Sr5Ga2As (space group I4/mcm)
functional: r2SCAN
states at the Fermi level: 0.42 per eV per atom

SrPuCl6 (space group R-3)
functional: r2SCAN+U
mean Bader charge (Sr): 1.66 e
mean Bader charge (Pu): 2.33 e
mean Bader charge (Cl): -0.66 e

LaIr2Ga2 (space group I4/mmm)
functional: PBEsol
energy of formation: -0.7 eV/atom

Ti6PtAu (space group Pm-3)
functional: r2SCAN
mean Bader charge (Ti): 0.89 e
mean Bader charge (Pt): -2.82 e
mean Bader charge (Au): -2.50 e